Simulation summary

Calculations on cubic AcPd [Pm-3m] with DFT-r2SCAN yield a unit cell volume of 54.76 Å³ and a number of atoms in the cell of 2.

With DFT-r2SCAN, we obtain for orthorhombic Cs10Cu9Br6Cl14 [Cmm2] a unit cell volume of 2760 Å³ and a number of formula units Z of 2.

With r2SCAN+rVV10, we obtain for orthorhombic Ra2TlBi2 [Immm] a unit cell volume of 413.1 Å³ and a number of atoms in the cell of 10.

Calculations on tetragonal Eu2AgGa7 [P-4m2] with DFT-r2SCAN yield a cell volume V (Z = 1) of 201.7 Å³.

With DFT-r2SCAN, we obtain for cubic Y4NO3 [Pm-3m] a volume of the conventional unit cell (8 atoms) of 111.8 Å³.

Calculations on SrZrSO6 [P312] with PET-OMat-S (machine-learned potential) yield a unit cell volume (9 atoms) of 121.1 Å³ and a volume per atom of 13.46 Å³.

Calculations on monoclinic InSbO4 [C2/m] with SevenNet-l3i5 (machine-learned potential) yield a cell volume V (24 atoms) of 353.7 Å³.

With PET-OMat-S (machine-learned potential), we obtain for MnCoAs [P4/nmm] a unit-cell volume (Z = 2) of 79.96 Å³.

With r2SCAN+rVV10, we obtain for InAl3Sb4 [P-43m] a unit cell volume (8 atoms) of 243.5 Å³ and a volume per atom of 30.44 Å³.

Calculations on orthorhombic HfTiZnN [Cmcm] with DFT-r2SCAN yield a volume of the unit cell (Z = 4) of 218.4 Å³ and a volume per atom of 13.65 Å³.

Calculations on tetragonal MgRu4Si3 [P4/mmm] with DFT-r2SCAN yield a conventional cell volume (8 atoms) of 101.6 Å³ and a volume per atom of 12.70 Å³.

Calculations on monoclinic CuCr3(PO4)4 [Pm] with r2SCAN+U yield a cell volume of 255.8 Å³, a number of atoms in the cell of 24 and a volume per atom of 10.66 Å³.

With DFT-PBE, we obtain for orthorhombic TiSiO4 [Cmmm] a conventional cell volume (Z = 2) of 112.3 Å³.

With revTPSS, we obtain for tetragonal GeSi3 [P-4m2] a conventional cell volume (4 atoms) of 81.46 Å³ and a volume per atom of 20.36 Å³.

With OFR2, we obtain for Sr2Ru [Fm-3m] a unit-cell volume (Z = 4) of 369.7 Å³.

With OFR2, we obtain for hexagonal TiNi2Al [P6_3/mmc] a volume of the conventional unit cell of 103.6 Å³ and a number of atoms in the cell of 8.